Simulation summary

calcium aluminum arsenide (Ca3AlAs3) (Pnma, No. 62) | DFT (r2SCAN) | unit cell volume: 688.5 Å³ | number of formula units Z: 4
RhBr3 (rhodium bromide) (C2/m, No. 12) | r²SCAN+rVV10 | unit cell volume: 413.6 Å³ | number of formula units Z: 4
silver cobalt fluoride (Ag2CoF6) (P21/c, No. 14) | r²SCAN+U | unit cell volume: 255.1 Å³ | number of atoms in the cell: 18
KMnF3 (potassium trifluoromanganate) (Imma, No. 74) | r²SCAN+U | unit cell volume: 293.4 Å³ | number of formula units Z: 4
MgS (magnesium monosulfide) (P63mc, No. 186) | DFT (PBE) | unit cell volume: 276.6 Å³ | number of atoms in the cell: 12
copper manganese selenide (CuMnSe4) (P21/c, No. 14) | DFT (r2SCAN) | unit cell volume: 244.6 Å³ | number of formula units Z: 2
HfSeS (Cm, No. 8) | rev-vdW-DF2 | unit cell volume: 419.9 Å³ | number of formula units Z: 6 | volume per atom: 23.33 Å³
ZrNi6Sn intermetallic (P4/mmm, No. 123) | DFT (r2SCAN) | unit cell volume: 101.4 Å³ | number of atoms in the cell: 8